rhombohedral LiCdN (R3m); HSE; calculated energy gap: 0.00 eV
trigonal MgRuIrO6 (P-31c); r²SCAN; free-carrier plasma frequency: 1.67 eV; rms Fermi velocity ⟨v_F²⟩^(1/2): 1.62 ×10⁵ m/s; ρλ: 30.6 ×10⁻¹⁶ Ω m²; ωp,min: 1.51 eV; ħω_p (max): 1.96 eV; resistivity × MFP along the best axis: 22.9 ×10⁻¹⁶ Ω m²
orthorhombic TiRu3P2 (Pmc21); r²SCAN; αs (opaque sample): 43 %; fraction of daylight transmitted by a 10-nm-thick film: 14 %; bandwidth of hyperbolic dispersion: 0.00 eV; mean imaginary dielectric constant ε₂ due to interband transitions at wavelengths of 800 to 2500 nm: 29
trigonal MgSi2B2 (P-3m1); DFT-LDA; E_form: -0.02 eV atom⁻¹
rhombohedral Zr5C4N (R-3m), (10-110) surface plane; RPBE; DFT (RPBE) adsorption energy for N*: -0.24 eV
hexagonal Ti6CuGa2 (P-62m); MACE-MPA-0 (machine-learned potential); E_form: -0.24 eV atom⁻¹
rhombohedral Rb4ZnBi2 (R-3m); r2SCAN+rVV10; E_form: -0.46 eV atom⁻¹
MgPd2Ag6 (C2/m); r²SCAN; electron occupation of the 4d subshell per palladium atom: 9.6; barycentre of the filled part of the Pd 4d band referenced to the Fermi energy: -2.38 eV; electron occupation of the 4d subshell per silver atom: 9.9; barycentre of the filled part of the Ag 4d band referenced to the Fermi energy: -4.81 eV